[r2SCAN meta-GGA] YHfPd2 (No. 166): shortest Hf–Pd bond length = 2.74 Å, shortest Y–Pd bond length = 2.95 Å
[r2SCAN meta-GGA] ScGaS3 (No. 62): Fröhlich coupling constant α for electrons = 1.94, electron polaron binding energy = 87 meV, ⟨ħω_LO⟩ = 44 meV
[r2SCAN meta-GGA] Ni2Cu3Al3 (P-62m): unscreened Drude plasma frequency ħω_p = 5.74 eV, smallest principal Drude plasma energy ħω_p = 5.67 eV, lowest bulk plasmon energy = 16.91 eV, −ε_1/ε_2 at 633 nm = 0.27, solar energy absorption of an opaque layer = 37 %, luminous transmittance of a 10 nm thick film = 22 %
[r2SCAN+rVV10] CsCd4As3 (No. 123), at 300 K: 50% quantile of the κ_L-weighted phonon frequency distribution = 33 cm⁻¹, 90% quantile of the κ_L-weighted phonon frequency distribution = 76 cm⁻¹
[DFT-LDA] Zr3TiN4 (No. 65): average DOS within approximately ±0.4 eV of the Fermi level = 0.370 states/eV per atom
[r2SCAN+rVV10] KPb2CeSe4 (P2/m): hull distance = 62 meV/atom, cohesive energy of the solid = 4.07 eV/atom, ρ_calc = 6.38 g/cc, energy of formation including the spin-orbit interaction = -1.208 eV/atom
[HSE06 hybrid DFT] NaCu2VS4 (No. 111), -1.2% uniaxial strain along [110]: computed direct gap E_g,dir = 2.176 eV, elastic strain energy = 0.573 meV/atom, uniaxial tensile stress (negative in compression) = -0.494 GPa
[r2SCAN meta-GGA] Y2Zn6Sn3 (No. 189): tin 5p occupation number per atom = 3.7, occupied Sn 5p band center relative to the Fermi level = -3.30 eV
[DFT-LDA] CrSb3Se4S4 (No. 12): average DOS within approximately ±0.4 eV of the Fermi level = 0.317 states/eV per atom, spin polarization P close to the Fermi level = -3.75 %, highest spin magnetic moment among all atomic sites = 2.103 μ_B
[DFT-LDA] Mg2NF (I41/amd), -2% biaxial strain in the (110) plane: computed band-gap energy = 2.3 eV
[r2SCAN meta-GGA] half-Heusler TaIrGe: incompressibility = 216 GPa
[r2SCAN+U] low-temperature 2H-barium manganese trioxide, at 300 K: κ-weighted median phonon group velocity for transport along the least conductive direction = 1.8 km/s, median τ_ph (heat carriers, lowest-κ direction) = 5.8 ps
[r2SCAN+rVV10 with HSE06 band edges] rhombohedral Pt2Te3(0001) on top of zircon-type ZrSiO4(100) (remark: this method failed a lab check: a barrier's change between two metals on one substrate): φ_Bn = 2.16 eV, φ_Bp = 4.33 eV
[a dielectric-dependent hybrid with spin–orbit coupling] β-(Al0.75Ga0.25)2O3–β-Al1.25In0.5Ga0.25O3 heterointerface, strained to β-Al0.75Ga1.25O3 (001): E_c(β-Al1.25In0.5Ga0.25O3) - E_c(β-(Al0.75Ga0.25)2O3) = -0.929 eV, computed band gap E_g of β-(Al0.75Ga0.25)2O3 = 6.831 eV, computed band gap E_g of β-Al1.25In0.5Ga0.25O3 = 5.601 eV
[r2SCAN with spin–orbit coupling] rubidium calcium tribromide (No. 62), hole transport: Seebeck coefficient at 900 K and a carrier concentration of 1e+18 cm⁻³ = 812 μV K⁻¹, Seebeck coefficient at 900 K and a carrier concentration of 1e+19 cm⁻³ = 614 μV K⁻¹, Seebeck coefficient at 900 K and a carrier concentration of 1e+20 cm⁻³ = 416 μV K⁻¹, Seebeck coefficient at 900 K and a carrier concentration of 1e+21 cm⁻³ = 223 μV K⁻¹
[r2SCAN meta-GGA] chalcopyrite BeSnAs2, at 600 K: cubic anharmonic force as a percentage of the harmonic force at classical thermal displacements = 23, percent of heat-carrying phonon scattering due to four-phonon processes = 15, wave-like tunneling share of κ_L in percent = 1